DFT results

At the r2SCAN level, orthorhombic Sc<sub>2</sub>Rh<sub>5</sub>Si [Pbam] shows a cell volume (16 atoms) of 231.8 Å³.
According to MACE-MPA-0 (machine-learned potential), hexagonal MnFe [P6mm] has a unit-cell volume of 66.90 Å³, a number of formula units Z of 3 and a volume per atom of 11.15 Å³.
At the PET-OMAD-S (machine-learned potential) level, trigonal Te<sub>2</sub>MoO<sub>9</sub> [P-3m1] shows a cell volume of 173.3 Å³ and a number of formula units Z of 1.
At the SevenNet-l3i5 (machine-learned potential) level, rhombohedral NaKTaNbO<sub>6</sub> [R3] (remark: doubtful) shows a unit cell volume (hexagonal axes) of 393.2 Å³ and a number of formula units Z of 3.
According to PET-OMat-S (machine-learned potential), monoclinic Co<sub>2</sub>Cu<sub>3</sub>Pt<sub>3</sub> [Pm] has a unit cell volume of 105.6 Å³, a number of formula units Z of 1 and a volume per atom of 13.20 Å³.
According to PBEsol, RuIr [P3m1] has a unit cell volume (8 atoms) of 109.6 Å³ and a volume per atom of 13.69 Å³.
At the PBEsol level, tetragonal MgAgCu<sub>2</sub> [I4/mmm] shows a volume of the unit cell (Z = 2) of 113.8 Å³.
According to vdW-DF2, tetragonal LaIrPtSi<sub>2</sub> [P4/nmm] has a unit cell volume (10 atoms) of 195.3 Å³ and a volume per atom of 19.53 Å³.
According to r2SCAN, Ta2V5 [I4/mmm] has a unit cell volume of 206.2 Å³ and a number of formula units Z of 2.
According to r2SCAN+rVV10, Cs2AgYCl6 [Fm-3m] has a unit cell volume (40 atoms) of 1200 Å³.
At the r2SCAN level, orthorhombic In<sub>2</sub>BiPO<sub>8</sub> [Immm] shows a conventional cell volume (24 atoms) of 278.8 Å³ and a volume per atom of 11.62 Å³.
At the PBEsol level, 3C-SiC [F-43m] shows a unit cell volume (Z = 4) of 82.83 Å³ and a volume per atom of 10.35 Å³.